Computed values

At the MACE-MPA-0 (machine-learned potential) level, tetragonal yttrium orthoniobate (No. 88) (+1.5% uniaxial strain along [001]) shows a strain energy of 1.355 meV per atom and a tension-positive uniaxial stress of 2.218 GPa.
At the DFT-LDA level, CsSrH3 (Pm-3m) (+2% uniaxial strain along [001]) shows a strain energy of 1.277 meV per atom and a tension-positive uniaxial stress of 0.987 GPa.
According to r²SCAN, RbFeGaF6 (P312) (+2.4% shear strain between [0001] and [1-100]) (remark: doubtful: the cells may differ in a second way, such as a distortion that only some of them made, so their differences needn't come from the stated change) has a strain energy of -0.283 meV per atom.
According to MACE-MPA-0+D3(BJ) (machine-learned potential), orpiment (arsenious sulfide) (-3.6% uniaxial strain along [001], other dimensions held) (remark: doubtful: it relaxed to a cell whose proportions differ from the given one's by over 8%) has a strain energy of 10.09 meV per atom and a tension-positive uniaxial stress of -4.122 GPa.